Mn2SnS4 [Cmmm] by r2SCAN -> dE_g/dP -65.8 meV/GPa, calculated derivative of the band gap with respect to ln V 3.84 eV, calculated volume deformation potential of the minimum direct band gap 3.85 eV, slope of ln(magnetic moment) vs. ln(volume) 0.21, incompressibility K 58.4 GPa
C substituting for Si at the type-A CoSi2(111)/Si(111) interface, sheet concentration of 1.95×10¹⁴ atoms/cm² by HSE06 (remark: another sort of site lies lower; the contact is strongly strained; a lone dopant may differ; an idealized interface; the same calculation in r2SCAN failed its lab check) -> energy on the substitutional site in the interior of Si relative to the main interface site 0.05 eV, ΔE (substituting for Si in Si atomic layer 3, relative to the main interface site) 0.00 eV, energy for Si-site substitution in the CoSi2 interior with respect to the main interfacial site 1.71 eV
Sr3AgBiO6 [R-3c] by HSE06 -> calculated band gap 2.59 eV
Au2GeBi [R-3m] by r2SCAN -> Au–Ge nearest-neighbor distance 2.66 Å, Au–Bi nearest-neighbor distance 2.97 Å